| Formula | Symmetry | System | Functional | Remark | Result |
|---|---|---|---|---|---|
| cubic Y3LaO6 | Ia-3 | p-type conduction | r2SCAN + spin-orbit coupling | - | thermopower at 300 K for a doping level of 1e+18 cm⁻³ 709 uV/K; thermopower at 300 K for a doping level of 1e+19 cm⁻³ 511 uV/K; thermopower at 300 K for a doping level of 1e+20 cm⁻³ 314 uV/K; thermopower at 300 K for a doping level of 1e+21 cm⁻³ 127 uV/K |
| monoclinic Ge3As2P | C2/m | mobile electrons | r2SCAN + spin-orbit coupling | The undoped crystal's own electrons and holes change the coefficient by 10 μV/K or more up to 10¹⁸ per cm³ at 600 K and up to 10¹⁹ at 900 K, and the second set's often at heavier doping and lower temperature too. Those values hang on the gap, and on giving electrons and holes the same relaxation time. r2SCAN usually makes a gap too narrow. HSE06 gives these bands a gap of 0.98 eV | thermopower at 300 K for a doping level of 1e+18 cm⁻³ -501 uV/K; thermopower at 300 K for a doping level of 1e+19 cm⁻³ -308 uV/K; thermopower at 300 K for a doping level of 1e+20 cm⁻³ -148 uV/K; thermopower at 300 K for a doping level of 1e+21 cm⁻³ -49 uV/K |
| monoclinic Sr6TeSe5 | C2/m | mobile electrons | r2SCAN + spin-orbit coupling | - | thermopower at 300 K for a doping level of 1e+18 cm⁻³ -490 uV/K; thermopower at 300 K for a doping level of 1e+19 cm⁻³ -295 uV/K; thermopower at 300 K for a doping level of 1e+20 cm⁻³ -121 uV/K; thermopower at 300 K for a doping level of 1e+21 cm⁻³ -27 uV/K |
| TaO2 | I41/a | holes | r2SCAN + spin-orbit coupling | The undoped crystal's own electrons and holes change the coefficient by 10 μV/K or more up to 10¹⁸ per cm³ at 300 K, up to 10²⁰ at 600 K and up to 10²⁰ at 900 K, and the second set's often at heavier doping and lower temperature too. Those values, of which some even have their sign reversed, hang on the gap, and on giving electrons and holes the same relaxation time. r2SCAN usually makes a gap too narrow. HSE06 gives these bands a gap of 1.07 eV | thermopower at 300 K for a doping level of 1e+18 cm⁻³ 684 uV/K; thermopower at 300 K for a doping level of 1e+19 cm⁻³ 506 uV/K; thermopower at 300 K for a doping level of 1e+20 cm⁻³ 308 uV/K; thermopower at 300 K for a doping level of 1e+21 cm⁻³ 113 uV/K |
| trigonal Ta2MgSr3O9 | P-3m1 | p-type conduction | r2SCAN + spin-orbit coupling | - | thermopower at 300 K for a doping level of 1e+18 cm⁻³ 722 uV/K; thermopower at 300 K for a doping level of 1e+19 cm⁻³ 524 uV/K; thermopower at 300 K for a doping level of 1e+20 cm⁻³ 328 uV/K; thermopower at 300 K for a doping level of 1e+21 cm⁻³ 151 uV/K |
| natroxalate (Na2C2O4) | - | p-type conduction | r2SCAN + spin-orbit coupling | The holes are so heavy that they may hop rather than move in bands, which the calculation assumes | thermopower at 300 K for a doping level of 1e+18 cm⁻³ 834 uV/K; thermopower at 300 K for a doping level of 1e+19 cm⁻³ 635 uV/K; thermopower at 300 K for a doping level of 1e+20 cm⁻³ 437 uV/K; thermopower at 300 K for a doping level of 1e+21 cm⁻³ 237 uV/K |
| hexagonal YGaO3 | P63cm | electrons | HSE06 + spin-orbit coupling | - | thermopower at 300 K for a doping level of 1e+18 cm⁻³ -374 uV/K; thermopower at 300 K for a doping level of 1e+19 cm⁻³ -185 uV/K; thermopower at 300 K for a doping level of 1e+20 cm⁻³ -56 uV/K |
| orthorhombic AgNa3S2 | Ibam | mobile electrons | HSE06 + spin-orbit coupling | - | thermopower at 300 K for a doping level of 1e+18 cm⁻³ -374 uV/K; thermopower at 300 K for a doping level of 1e+19 cm⁻³ -186 uV/K; thermopower at 300 K for a doping level of 1e+20 cm⁻³ -56 uV/K |
| trigonal Bi4As2S3 | P-3m1 | mobile electrons | HSE06 + spin-orbit coupling | - | thermopower at 300 K for a doping level of 1e+19 cm⁻³ -135 uV/K; thermopower at 300 K for a doping level of 1e+20 cm⁻³ -65 uV/K |
| trigonal Mo2WTe2Se4 | P3m1 | mobile electrons | HSE06 + spin-orbit coupling | - | thermopower at 300 K for a doping level of 1e+18 cm⁻³ -292 uV/K; thermopower at 300 K for a doping level of 1e+19 cm⁻³ -113 uV/K; thermopower at 300 K for a doping level of 1e+20 cm⁻³ -44 uV/K; thermopower at 300 K for a doping level of 1e+21 cm⁻³ -52 uV/K |
| orthorhombic PtGeS | Pca2_1 | mobile electrons | HSE06 + spin-orbit coupling | - | thermopower at 300 K for a doping level of 1e+18 cm⁻³ -403 uV/K; thermopower at 300 K for a doping level of 1e+19 cm⁻³ -224 uV/K; thermopower at 300 K for a doping level of 1e+20 cm⁻³ -90 uV/K; thermopower at 300 K for a doping level of 1e+21 cm⁻³ -35 uV/K |
| monoclinic ordered GeTe0.5S0.5 | P2_1/m | p-type conduction | r2SCAN + spin-orbit coupling | The undoped crystal's own electrons and holes change the coefficient by 10 μV/K or more up to 10¹⁸ per cm³ at 600 K and up to 10¹⁹ at 900 K, and the second set's often at heavier doping and lower temperature too. Those values hang on the gap, and on giving electrons and holes the same relaxation time. r2SCAN usually makes a gap too narrow. HSE06 gives these bands a gap of 0.83 eV | thermopower at 300 K for a doping level of 1e+18 cm⁻³ 386 uV/K; thermopower at 300 K for a doping level of 1e+19 cm⁻³ 213 uV/K; thermopower at 300 K for a doping level of 1e+20 cm⁻³ 145 uV/K; thermopower at 300 K for a doping level of 1e+21 cm⁻³ 56 uV/K |